tetragonal LaIrGeN in P4/nmm, No. 129, 193Ir Mössbauer spectrum / r2SCAN / Ir isomer shift δ (vs. Ir metal): -0.56 mm/s